WScN$_3$ (R3c), O substituting for N (ON), chemical potential limit: equilibrium with host decomposition phases by r2SCAN with HSE06 band edges -> defect formation energy of the +1 charge state for E$_F$ at the valence band edge -1.66 eV, defect formation energy of the 0 charge state for E$_F$ at the valence band edge 0.78 eV
ordered Sc$_{0.25}$Ga$_{0.75}$N (Cm), vacancy on the Ga sublattice (VGa), Wyckoff position 2a at (0.5, 0, 0.49), chemical potentials most favourable to the defect by r2SCAN with HSE06 band edges (remark: further charges may be stable) -> defect formation energy of the -3 charge state for E$_F$ at the valence band edge 12.57 eV
zinc aluminate spinel (Fd$\bar{3}$m), F substituting for O (FO), at the defect's most favorable μ limit by r2SCAN with HSE06 band edges (remark: further charges may be stable) -> defect formation energy of the +1 charge state for E$_F$ at the valence band edge -2.73 eV, defect formation energy of the -1 charge state for E$_F$ at the valence band edge 9.98 eV
wittichenite (Cu$_3$BiS$_3$), S interstitial ($\mathrm{S_{i}}$), at the defect's most favorable μ limit by r2SCAN with HSE06 band edges (remark: further charges may be stable) -> defect formation energy of the 0 charge state for E$_F$ at the valence band edge 1.66 eV, defect formation energy of the -2 charge state for E$_F$ at the valence band edge 4.28 eV
AcSF (P4/nmm), S on F's site, in the growth that favours it most by r2SCAN with HSE06 band edges (remark: further charges may be stable) -> defect formation energy of the +3 charge state for E$_F$ at the valence band edge 0.00 eV, defect formation energy of the +1 charge state for E$_F$ at the valence band edge 0.55 eV, defect formation energy of the -1 charge state for E$_F$ at the valence band edge 3.01 eV
arsenic selenide (As$_2$Se$_3$) (C2/m), As interstitial ($\mathrm{As_{i}}$), at the defect's most favorable μ limit by r2SCAN+rVV10 with HSE06 band edges (remark: further charges may be stable) -> defect formation energy of the +3 charge state for E$_F$ at the valence band edge 0.21 eV, defect formation energy of the +2 charge state for E$_F$ at the valence band edge 1.12 eV, defect formation energy of the +1 charge state for E$_F$ at the valence band edge 1.84 eV
Bi2O2(TeO3) (Aem2), interstitial Te, in the growth that favours it most by r2SCAN+rVV10 with HSE06 band edges -> defect formation energy of the +4 charge state for E$_F$ at the valence band edge -4.20 eV, defect formation energy of the +2 charge state for E$_F$ at the valence band edge -0.38 eV, defect formation energy of the +1 charge state for E$_F$ at the valence band edge 2.09 eV, defect formation energy of the 0 charge state for E$_F$ at the valence band edge 3.44 eV
AlCu$_2$BS$_4$ (I$\bar{4}$), vacancy on the S sublattice (VS), at the defect's most favorable μ limit by r2SCAN with HSE06 band edges -> defect formation energy of the +2 charge state for E$_F$ at the valence band edge 1.17 eV, defect formation energy of the +1 charge state for E$_F$ at the valence band edge 2.65 eV, defect formation energy of the 0 charge state for E$_F$ at the valence band edge 2.61 eV, defect formation energy of the -1 charge state for E$_F$ at the valence band edge 4.92 eV, defect formation energy of the -2 charge state for E$_F$ at the valence band edge 7.69 eV, defect formation energy of the -3 charge state for E$_F$ at the valence band edge 11.05 eV
ordered In$_{0.5}$Al$_{0.5}$P (I$\bar{4}$2d), Si substituting for Al (SiAl), at the defect's most favorable μ limit by r2SCAN with HSE06 band edges (remark: further charges may be stable) -> defect formation energy of the +1 charge state for E$_F$ at the valence band edge -1.11 eV, defect formation energy of the -1 charge state for E$_F$ at the valence band edge 3.83 eV
beta-cadmium diphosphide, O substituting for P (OP), 8b (0.02 0.02 0.63), allowed μ$_i$ giving the lowest defect E$_{form}$ by r2SCAN with HSE06 band edges (remark: further charges may be stable) -> defect formation energy of the +1 charge state for E$_F$ at the valence band edge 1.38 eV, defect formation energy of the 0 charge state for E$_F$ at the valence band edge 2.42 eV, defect formation energy of the -1 charge state for E$_F$ at the valence band edge 3.40 eV
ScY$_2$N$_3$ (P$\bar{3}$m1), vacancy on the Y sublattice (VY), at the defect's most favorable μ limit by r2SCAN with HSE06 band edges -> defect formation energy of the +3 charge state for E$_F$ at the valence band edge 5.07 eV, defect formation energy of the +2 charge state for E$_F$ at the valence band edge 5.64 eV, defect formation energy of the +1 charge state for E$_F$ at the valence band edge 6.41 eV, defect formation energy of the -3 charge state for E$_F$ at the valence band edge 7.32 eV
Ba4B2ON4 (Cmce), K on Ba's site, site 8f at 0 0.19 0.31, in the growth that favours it most by r2SCAN with HSE06 band edges (remark: further charges may be stable) -> defect formation energy of the 0 charge state for E$_F$ at the valence band edge 2.10 eV, defect formation energy of the -1 charge state for E$_F$ at the valence band edge 2.67 eV
La2ZnPtO6 (P21/c), La on Pt's site, in the growth that favours it most by r2SCAN with HSE06 band edges (remark: further charges may be stable) -> defect formation energy of the +1 charge state for E$_F$ at the valence band edge 4.45 eV, defect formation energy of the -1 charge state for E$_F$ at the valence band edge 4.04 eV
ordered Ba$_{0.25}$Sr$_{0.75}$O (Cmmm), vacancy on the Sr sublattice (VSr), 4f position, fractional coordinates 0.25, 0.25, 0.5, optimal growth conditions for forming this defect by r2SCAN with HSE06 band edges (remark: further charges may be stable) -> defect formation energy of the -1 charge state for E$_F$ at the valence band edge 3.28 eV, defect formation energy of the -2 charge state for E$_F$ at the valence band edge 4.35 eV
Y$_2$K$_5$Si$_4$O$_{13}$F (P2$_1$/m), S substituting for F (SF), at the defect's most favorable μ limit by r2SCAN with HSE06 band edges -> defect formation energy of the 0 charge state for E$_F$ at the valence band edge 2.02 eV, defect formation energy of the -1 charge state for E$_F$ at the valence band edge 4.12 eV
ScY$_3$O$_6$ (R$\bar{3}$), Zr substituting for Sc (ZrSc), 3b (0 0 0.5), allowed μ$_i$ giving the lowest defect E$_{form}$ by r2SCAN with HSE06 band edges -> defect formation energy of the +1 charge state for E$_F$ at the valence band edge -4.50 eV, defect formation energy of the 0 charge state for E$_F$ at the valence band edge 0.74 eV, defect formation energy of the -1 charge state for E$_F$ at the valence band edge 6.22 eV, defect formation energy of the -2 charge state for E$_F$ at the valence band edge 12.16 eV, defect formation energy of the -3 charge state for E$_F$ at the valence band edge 18.28 eV
Rb2Hg3S4 (Ibam), La on Hg's site, site 8g at 0 0.34 0.25, in the growth that favours it most by r2SCAN+rVV10 with HSE06 band edges -> defect formation energy of the +2 charge state for E$_F$ at the valence band edge -0.46 eV, defect formation energy of the +1 charge state for E$_F$ at the valence band edge -0.55 eV, defect formation energy of the -1 charge state for E$_F$ at the valence band edge 4.10 eV
rutile titanium dioxide, Ag substituting for Ti (AgTi), at the defect's most favorable μ limit by r2SCAN with HSE06 band edges -> defect formation energy of the -1 charge state for E$_F$ at the valence band edge 4.64 eV, defect formation energy of the -2 charge state for E$_F$ at the valence band edge 6.08 eV, defect formation energy of the -3 charge state for E$_F$ at the valence band edge 7.94 eV
baghdadite (ZrCa$_3$Si$_2$O$_9$), vacancy on the O sublattice (VO), 4e (0.34, 0.61, 0.02), under optimal growth conditions for forming this defect by r2SCAN with HSE06 band edges -> defect formation energy of the +2 charge state for E$_F$ at the valence band edge -6.10 eV, defect formation energy of the +1 charge state for E$_F$ at the valence band edge -2.26 eV, defect formation energy of the 0 charge state for E$_F$ at the valence band edge 2.58 eV, defect formation energy of the -1 charge state for E$_F$ at the valence band edge 8.15 eV
silver zinc phosphate (AgZnPO$_4$) (P2$_1$/c), vacancy on the Zn sublattice (VZn), at the defect's most favorable μ limit by r2SCAN with HSE06 band edges (remark: further charges may be stable) -> defect formation energy of the -1 charge state for E$_F$ at the valence band edge 3.55 eV, defect formation energy of the -2 charge state for E$_F$ at the valence band edge 5.87 eV
magnesium oxide (MgO), H in an interstitial position ($\mathrm{H_{i}}$), at the defect's most favorable μ limit by r2SCAN with HSE06 band edges -> defect formation energy of the +1 charge state for E$_F$ at the valence band edge -0.61 eV, defect formation energy of the 0 charge state for E$_F$ at the valence band edge 4.68 eV, defect formation energy of the -1 charge state for E$_F$ at the valence band edge 9.05 eV
InGeTe$_3$ (R$\bar{3}$), As substituting for Te (AsTe), at the defect's most favorable μ limit by r2SCAN+rVV10 with HSE06 band edges -> defect formation energy of the +3 charge state for E$_F$ at the valence band edge 0.62 eV, defect formation energy of the +2 charge state for E$_F$ at the valence band edge 1.36 eV, defect formation energy of the +1 charge state for E$_F$ at the valence band edge 0.51 eV, defect formation energy of the 0 charge state for E$_F$ at the valence band edge 1.32 eV, defect formation energy of the -1 charge state for E$_F$ at the valence band edge 1.37 eV
Bi$_2$O$_6$S (C2/c), O interstitial ($\mathrm{O_{i}}$), at the defect's most favorable μ limit by r2SCAN with HSE06 band edges -> defect formation energy of the +1 charge state for E$_F$ at the valence band edge 1.93 eV, defect formation energy of the 0 charge state for E$_F$ at the valence band edge 2.51 eV, defect formation energy of the -1 charge state for E$_F$ at the valence band edge 4.44 eV, defect formation energy of the -2 charge state for E$_F$ at the valence band edge 6.06 eV
1T-ZrSe2 (P-3m1), Br on Se's site, in the growth that favours it most by r2SCAN+rVV10 with HSE06 band edges (remark: further charges may be stable) -> defect formation energy of the +1 charge state for E$_F$ at the valence band edge -0.77 eV, defect formation energy of the 0 charge state for E$_F$ at the valence band edge 0.19 eV
HgCu$_2$O$_4$ (I4$_1$/a), F substituting for O (FO), chemical potential limit: equilibrium with host decomposition phases by r2SCAN with HSE06 band edges (remark: further charges may be stable) -> defect formation energy of the +1 charge state for E$_F$ at the valence band edge -0.51 eV, defect formation energy of the 0 charge state for E$_F$ at the valence band edge 0.68 eV, defect formation energy of the -1 charge state for E$_F$ at the valence band edge 2.87 eV
ordered ZnSe$_{0.75}$S$_{0.25}$ (P$\bar{4}$3m), N substituting for S (NS), at the defect's most favorable μ limit by r2SCAN with HSE06 band edges -> defect formation energy of the +1 charge state for E$_F$ at the valence band edge 3.23 eV, defect formation energy of the 0 charge state for E$_F$ at the valence band edge 2.76 eV, defect formation energy of the -1 charge state for E$_F$ at the valence band edge 2.88 eV
tricalcium tungstate (Ca$_3$WO$_6$) (P2$_1$/c), vacancy on the O sublattice (VO), 4e (0.17, 0.18, 0.45), under optimal growth conditions for forming this defect by r2SCAN with HSE06 band edges (remark: further charges may be stable) -> defect formation energy of the +2 charge state for E$_F$ at the valence band edge -5.19 eV, defect formation energy of the +1 charge state for E$_F$ at the valence band edge -1.41 eV, defect formation energy of the 0 charge state for E$_F$ at the valence band edge 2.65 eV
Al$_2$SiO$_5$ (Pnnm), O interstitial ($\mathrm{O_{i}}$), at the defect's most favorable μ limit by r2SCAN with HSE06 band edges -> defect formation energy of the +2 charge state for E$_F$ at the valence band edge 1.92 eV, defect formation energy of the +1 charge state for E$_F$ at the valence band edge 2.12 eV, defect formation energy of the 0 charge state for E$_F$ at the valence band edge 3.42 eV, defect formation energy of the -1 charge state for E$_F$ at the valence band edge 5.71 eV, defect formation energy of the -2 charge state for E$_F$ at the valence band edge 9.62 eV
HgCu$_2$SiTe$_3$S (Cm), Al substituting for Si (AlSi), at the defect's most favorable μ limit by r2SCAN+rVV10 with HSE06 band edges -> defect formation energy of the 0 charge state for E$_F$ at the valence band edge 0.90 eV, defect formation energy of the -1 charge state for E$_F$ at the valence band edge 0.92 eV
lithium hexatitanate (Li$_2$Ti$_6$O$_{13}$) (C2/m), Li interstitial ($\mathrm{Li_{i}}$), at the defect's most favorable μ limit by r2SCAN with HSE06 band edges (remark: further charges may be stable) -> defect formation energy of the +1 charge state for E$_F$ at the valence band edge -3.32 eV
InAl2As3 (Cc), As vacancy, site 4a at 0.14 0.09 0.39, in the growth that favours it most by r2SCAN+rVV10 with HSE06 band edges -> defect formation energy of the +3 charge state for E$_F$ at the valence band edge 1.91 eV, defect formation energy of the +2 charge state for E$_F$ at the valence band edge 2.01 eV, defect formation energy of the +1 charge state for E$_F$ at the valence band edge 1.73 eV, defect formation energy of the 0 charge state for E$_F$ at the valence band edge 2.69 eV, defect formation energy of the -1 charge state for E$_F$ at the valence band edge 3.68 eV, defect formation energy of the -2 charge state for E$_F$ at the valence band edge 5.62 eV
Ba$_3$P$_6$O$_6$N$_8$ (P$\bar{3}$), O interstitial ($\mathrm{O_{i}}$), chemical potential limit: equilibrium with host decomposition phases by r2SCAN with HSE06 band edges -> defect formation energy of the +1 charge state for E$_F$ at the valence band edge 3.67 eV, defect formation energy of the -1 charge state for E$_F$ at the valence band edge 6.20 eV, defect formation energy of the -2 charge state for E$_F$ at the valence band edge 8.00 eV